Compound	Space group	Case	Theory	Result
rhombohedral ScV₂AlO₆	No. 146	neutral oxygen monovacancy (site 2 of 2), 40 atoms/cell	DFT-r2SCAN	degree of spin polarisation around EF 98.14 %; total spin moment per cell 16 μ_B
cubic DyCu₄In	No. 216	-	DFT-PBEsol	degree of spin polarisation around EF -87.55 %